Computed values

Crystal & Space group & System & Method & Result \\
\hline
Ba2TiS4 (barium titanium sulfide) & No. 62 & - & r2SCAN+rVV10 and r2SCAN & Fröhlich coupling constant α for electrons 3.14; electron polaron binding energy 73 meV; electron polaron effective mass 1.9 m0; hole Fröhlich parameter α_h 3.38; polaron binding energy E_p (holes) 80 meV; polaronic hole mass 2.6 m0 \\
Ti5Pt4NiGe5 & R3m & at 6 GPa & DFT-PBEsol & volume 16.2 A^3/atom \\
Sc5MgSb6 (scandium magnesium antimonide) & No. 12 & - & r2SCAN+rVV10 & density of states at the Fermi level 0.21 per eV per atom \\
β-GaS & P63/mmc & Cl on S's site & r2SCAN+rVV10 with HSE06 band edges & zero-phonon line energy E_ZPL for capture of a hole by the defect with charge 0 1.63 eV; relaxation energy for hole capture in charge state 0 0.60 eV; mean phonon energy ħω for hole capture at q = 0 21 meV; lower limit of the Huang-Rhys parameter for hole capture at q = 0 28.2; classical barrier height E_b for nonradiative h⁺ capture at q = 0 0.44 eV; peak emission energy E_em for hole capture at charge 0 (if radiative) 1.03 eV \\